Simulation summary

formula	space group	system	theory	computed band gap [eV]
Au2 Sc1 Zn1	P4/mmm, tetragonal	-	r²SCAN	0.0
Li4CrO5	C2/c	-	HSE	2.6
Hg1 Rb2 S1 Te1	P21/m, monoclinic	-	HSE	1.7
As1 N1 P2 Sr6	P21/c, monoclinic	-	HSE	1.4
Ge2 Pb1 Si1	Pmm2, orthorhombic	+1.5% biaxial strain in the (001) plane	GGA-PBEsol	0.0
C4 Ca1 O4	I4/mcm, tetragonal	-	HSE06 with spin-orbit coupling	3.6
LiAgPuF6	P-31c	-	HSE	3.1
Au1 Sr1 Y1	P4/nmm, tetragonal	-	r²SCAN	0.0